First-principles data

the study of adsorption in HSE06 (starting from r2SCAN's structures) predicts that orthorhombic IrPdB(010) (space group Fdd2) has an E_ads(H) from HSE06 of -0.68 eV, an E_ads(S) from HSE06 of -2.015 eV and a HSE06 adsorption energy of H relative to that of S of 1.34 eV.